Computed values

Formula & Space group & Method & Result \\
\hline
PdTa$_{2}$S$_{6}$ & C2/m, #12 & r2SCAN & volume of the conventional unit cell (18 atoms) 338.6 Å³; volume per atom 18.81 Å³ \\
Mg$_{2}$HgZnO$_{4}$ & Amm2, #38 & MACE-MPA-0 (machine-learned potential) & cell volume 228.7 Å³; number of atoms in the cell 16 \\
SnGe$_{2}$Si & I-42d, #122 & r²SCAN+rVV10 & volume of the unit cell (16 atoms) 390.4 Å³; volume per atom 24.40 Å³ \\
kotulskite (PdTe) & P6$_{3}$/mmc, #194 & r2SCAN & volume of the unit cell (4 atoms) 87.01 Å³ \\
alpha-Sn & Fd-3m & PBEsol & unit-cell volume 283.5 Å³; number of atoms in the cell 8 \\
Rb2NaAlSb2 & Ibam & r²SCAN+rVV10 & unit-cell volume (Z = 4) 816.5 Å³; volume per atom 34.02 Å³ \\
CdHgSTe & P3m1 & PBE & unit cell volume 125.0 Å³; number of formula units Z 1 \\
CsKPdSi$_{2}$ & P-6m2, #187 & SevenNet-0 (machine-learned potential) & unit cell volume 204.7 Å³; number of formula units Z 1 \\
Li13Zn11N12 & P1 & PBEsol & unit cell volume 340.2 Å³; number of formula units Z 1; volume per atom 9.450 Å³ \\
NaTl-type LiAl & - & PBEsol & volume of the conventional unit cell 251.4 Å³; number of formula units Z 8; volume per atom 15.71 Å³ \\
Ti$_{5}$WC$_{5}$ & C2/m, #12 & r2SCAN & volume of the conventional unit cell 242.0 Å³; number of atoms in the cell 22; volume per atom 11.00 Å³ \\
LaPd$_{2}$Al$_{3}$ & P6/mmm, #191 & r2SCAN & unit-cell volume (Z = 1) 111.5 Å³ \\